Simulation summary

| Formula | Space group | System | Method | Remark | Result |
|---|---|---|---|---|---|
| orthorhombic La1 Mn1 Se3 | Pnma | - | DFT-r2SCAN | - | number of 5d electrons per lanthanum atom in filled states 1.8; number of 4f electrons per lanthanum atom in filled states 0.2; occupied La 4f band center relative to the Fermi level -2.02 eV; number of 3d electrons per manganese atom in filled states 5.3; occupied Mn 3d band center relative to the Fermi level -3.44 eV; number of 4p electrons per selenium atom in filled states 4.6 |
| hexagonal Ge3 Hf5 P1 | P6_3/mcm | - | DFT-r2SCAN | - | D(EF) with spin-orbit interaction 0.36 per eV per atom |
| SnTe | Pnma | electrons | r2SCAN+SOC | The undoped crystal's own electrons and holes change the coefficient by 10 μV/K or more up to 10¹⁸ per cm³ at 300 K, up to 10¹⁹ at 600 K and up to 10¹⁹ at 900 K, and the second set's often at heavier doping and lower temperature too. Those values hang on the gap, and on giving electrons and holes the same relaxation time. r2SCAN usually makes a gap too narrow. HSE06 gives these bands a gap of 0.37 eV | Seebeck coefficient (1e+18 cm⁻³ doping, 600 K) -122 μV K⁻¹; Seebeck coefficient (1e+19 cm⁻³ doping, 600 K) -254 μV K⁻¹; Seebeck coefficient (1e+20 cm⁻³ doping, 600 K) -127 μV K⁻¹; Seebeck coefficient (1e+21 cm⁻³ doping, 600 K) -56 μV K⁻¹ |
| triclinic Ir1 O9 P3 | P-1 | - | DFT-r2SCAN | - | single-crystal elastic constant C44 57.6 GPa; single-crystal elastic constant C55 49.3 GPa; single-crystal elastic constant C66 19.0 GPa; single-crystal elastic constant C14 -17.6 GPa; single-crystal elastic constant C15 -6.3 GPa; single-crystal elastic constant C16 -2.3 GPa |